[r²SCAN] Hf2Ti3Ni2 (space group C2/m): total DOS at the Fermi energy calculated with SOC = 0.66 per eV per atom, cohesive energy including spin-orbit coupling = 5.23 eV per atom
[HSE06 + spin-orbit coupling] ScSe2 (space group C2/m), conduction electrons: thermopower S with 1e+18 carriers/cm³ at 600 K = -638 μV K⁻¹, thermopower S with 1e+19 carriers/cm³ at 600 K = -440 μV K⁻¹, thermopower S with 1e+20 carriers/cm³ at 600 K = -246 μV K⁻¹, thermopower S with 1e+21 carriers/cm³ at 600 K = -82 μV K⁻¹
[r2SCAN+rVV10] RbLaBeSe3 (space group Cmcm): mean atomic volume = 29.6 Å³ per atom
[r²SCAN] Au8Ge (space group I4/mmm): calculated band gap with SOC = 0.00 eV
[r2SCAN+rVV10] Rb2CaBrCl3 (space group Immm): calculated direct band gap = 5.42 eV
[r²SCAN] Zr4Sb3 (space group I-43d), (611) surface: E_surf = 1.18 J/m2
[PBEsol+DMFT at 600 K with a fixed double counting] Pr2Fe3CoGe4 (space group P-4m2) (remark: 4f levels left out): magnetic-ion PDOS normalized to the total DOS at the poorer DMFT gap edge (0 when the gap is absent or determined by a wide band) = 0.00 %
[HSE06 with r2SCAN's spin-orbit shift] HfS2/MoSe2 van der Waals heterostructure: calculated E_g(MoSe2) = 1.79 eV, calculated E_g(HfS2) = 2.01 eV
[r²SCAN] Ca2Pt4AgSn3 (space group P-4m2): unscreened free-electron (Drude) plasma energy = 4.32 eV, smallest principal value of unscreened ħω_p = 3.70 eV, lowest plasmon energy = 12.06 eV, LSPR quality factor −ε′/ε″ (λ = 633 nm) = 0.67, solar absorptance of an opaque sample = 37 %, visible light transmission (VLT) through a 10 nm film = 41 %
[PET-OMat-S (machine-learned potential)] CaNiSiGe2 (space group I4mm): lowest zone-center optical phonon frequency (negative if imaginary) = 123.2 1/cm
[DD-r2SCANH] Ca3SiO5 (space group P6_3mc): calculated maximum gap around the Fermi energy = 6.071 eV, calculated gap between the highest occupied and lowest unoccupied levels = 6.071 eV
[r²SCAN] α-LiNH2: position of the strongest infrared absorption band = 402 1/cm, integrated IR intensity (strongest peak) = 408 km/mol, ΣI_IR = 960 km/mol, ω_LO,max = 3508 1/cm
[r²SCAN] Li3Sm2TmSe6 (space group C2/m): mean atomic volume = 23.6 Å³ per atom
[r2SCAN+D3(BJ)-ATM] ScInNb2S8 (space group P2) (remark: doubtful): static dielectric constant = 64.6
[r²SCAN] Sr2MgFeO6 (space group Fm-3m): mean-field ordering temperature = 171 K, Curie–Weiss θ = 171 K, magnon bandwidth W = 26 meV
[r²SCAN] YNbRh2Bi2 (space group Pmn21) (remark: signs depend on the cell's orientation): linear electro-optic coefficient r51 = -1.13 pm/V, linear electro-optic coefficient r13 = -1.12 pm/V, linear electro-optic coefficient r42 = 1.02 pm/V, linear electro-optic coefficient r23 = 0.98 pm/V, linear electro-optic coefficient r33 = 0.27 pm/V
[r²SCAN] MgBe8Cd7Si16As32 (space group I-4), (102) surface: E_surf = 0.76 J/m2
[r²SCAN] TiRhCu (space group Pnma): EFG tensor eigenvalue V_zz for Ti = 0.77 ×10²¹ V/m², η_Q(Ti) = 0.45, Ti quadrupolar coupling magnitude = 4.63 MHz, highest NQR transition frequency for Ti = 0.970 MHz, EFG tensor eigenvalue V_zz for Rh = 4.65 ×10²¹ V/m², η_Q(Rh) = 0.08
[r²SCAN] TlPu(AsO4)2 (space group C2/m): formation enthalpy = -1.75 eV per atom
[AMSET without the carriers' screening of phonons (r2SCAN's bands fitted to HSE06's, with spin-orbit coupling)] Na3As-type Na3P: POP share of the total hole scattering rate at 600 K (pure crystal) = 92 %, AMSET peak σS² along the most favorable axis divided by σS² along the least favorable axis at equal p-type doping and 600 K = 4.5, maximum p-type power factor along the best axis at 600 K from AMSET = 11.8 μW/(cm K²), AMSET-predicted p-type electrical conductivity at a carrier density of 10¹⁹ cm⁻³ and T = 600 K = 3 S/cm, AMSET-calculated mobility at 600 K for a hole concentration of 10¹⁹ cm⁻³ = 2 cm2/V·s
[HSE06] SnSb2Se5 (space group P1): electronic part of the relative permittivity (ε_el) = 6.60, RI = 2.57, n_max − n_min = 0.545, below-gap reflectance = 0.193, electronic polarizability = 41.3 Å³ per formula unit
[r2SCAN + spin-orbit coupling] InS (space group R-3m), p-type carriers: thermopower S with 1e+18 carriers/cm³ at 900 K = 609 μV K⁻¹, thermopower S with 1e+19 carriers/cm³ at 900 K = 412 μV K⁻¹, thermopower S with 1e+20 carriers/cm³ at 900 K = 221 μV K⁻¹, thermopower S with 1e+21 carriers/cm³ at 900 K = 73 μV K⁻¹
[r²SCAN] Co2Fe4O9 (space group P-3c1): total magnetic moment per atom = 0.00 μ_B/atom
[r²SCAN] Y3PdSn3 (space group C2/m): free-carrier plasma frequency = 2.50 eV, rms Fermi velocity ⟨v_F²⟩^(1/2) = 3.70 ×10⁵ m/s, ρλ = 30.4 ×10⁻¹⁶ Ω m², min. plasma freq. = 2.22 eV, ω_p,max = 2.93 eV, best-axis ρλ = 22.9 ×10⁻¹⁶ Ω m²
[r2SCAN+rVV10] C15H22O (space group P21): incompressibility = 12 GPa
[HSE06] LaSb3O9 (space group Cmcm), (001) facet, terminated by a half-occupied layer of LaO, with O beneath, from the bulk band edges: surface ionization potential (IP) = 6.22 eV
[r2SCAN+rVV10] C11H10Cl2CuIN2S2 (space group P-1), (100) facet, terminated by H (out of CH), with S (out of CS), C (out of CH), H (out of CH), H, C, S, C (out of CS), C, C (out of CH) and H beneath, from the bulk band edges: surface ionization potential (IP) = 3.92 eV
[HSE06 + spin-orbit coupling] HfSnS3 (space group Pnma), p-type carriers: thermopower S with 1e+18 carriers/cm³ at 600 K = 583 μV K⁻¹, thermopower S with 1e+19 carriers/cm³ at 600 K = 385 μV K⁻¹, thermopower S with 1e+20 carriers/cm³ at 600 K = 196 μV K⁻¹, thermopower S with 1e+21 carriers/cm³ at 600 K = 52 μV K⁻¹
[r2SCAN+U] ZnCo2F6 (space group P-31m): DOS effective mass m_d* of the conduction band = 0.59 m₀, effective DOS N_c (T = 300 K) = 1.1e+19 per cm³, energy distance to the next-lowest conduction band with the same spin orientation = 0.10 eV, hole mass = 23 m₀, hole DOS mass m_dh = 23 m₀, effective density of states for holes at room temperature = 2.8e+21 per cm³
[PBEsol] MgFe2O3 (space group C2/m), at 1.5 GPa (remark: not the ground state): N(E) within ~0.4 eV of E_F = 0.578 states/eV per atom, frequency of the highest optical mode at Γ in the computed cell = 491.8 1/cm, max. atomic spin moment m_s = 3.304 μ_B
[r²SCAN] Cd6BeNiCr16S32 (space group Cm), (11-3) facet (remark: may be polar): E_surf = 0.87 J/m2
[r²SCAN] ZrPd2Si2 (space group I4/mmm): ħω_p = 5.5 eV, r.m.s. band velocity at the Fermi level = 0.63 ×10⁶ m/s, logarithmic average phonon frequency ω_log = 13 meV, Allen–Dynes root-mean-square phonon frequency ω_2 = 19 meV, λ⟨ω²⟩ = 190 meV², phonon energy ħω where cumulative λ(ω) reaches λ/2 = 13 meV